Computed values

Pb2OF2 (space group P42/nmc), p-type conduction
functional: HSE06 with spin–orbit coupling
Seebeck coefficient S at T = 600 K and doping concentration 1e+18 cm⁻³: 795 μV/K
Seebeck coefficient S at T = 600 K and doping concentration 1e+19 cm⁻³: 597 μV/K
Seebeck coefficient S at T = 600 K and doping concentration 1e+20 cm⁻³: 399 μV/K
Seebeck coefficient S at T = 600 K and doping concentration 1e+21 cm⁻³: 204 μV/K

Fe3Al4 (space group C2/m)
functional: vdW-DF-C09
DOS within ~0.4 eV of EF: 0.636 states/eV per atom
electron spin polarization in an energy window around EF: -31.94 %
max. atomic spin moment ms: 1.873 μB

Cu2ScAlSe4 (space group I-42m), +0.5% biaxial strain in the (001) plane
functional: BLYP
strain energy: 0.252 meV/atom
mean in-plane stress σ∥ (positive = tensile): 0.338 GPa

ZrTaS4 (space group Cm)
functional: HSE06+D3(BJ)
bulk modulus B0: 57 GPa